At the PBEsol level, Co3Pt2 (space group P-3m1) (+0.75% biaxial strain in the (0001) plane) shows a mean in-plane stress (negative in compression) of 3.804 GPa.